Computed values

orthorhombic MgAu2O4 in #20, (110) facet by r2SCAN meta-GGA => surface ionization energy 6.2 eV
tetragonal ordered Cd0.5Zn0.5Se in #115, (112) facet, outermost layer Se, subsurface CdZn, from the bulk band edges by HSE06 hybrid DFT => surface ionization energy 6.2 eV
B3 magnesium selenide, (110) facet, outermost layer MgSe, subsurface MgSe, from the bulk band edges by HSE06 hybrid DFT => surface ionization energy 6.9 eV
cubic TiMnIrGe in #216, (100) facet, outermost layer a half-occupied layer of MnIr, subsurface TiGe, from the bulk band edges by HSE06 hybrid DFT => surface ionization energy 3.7 eV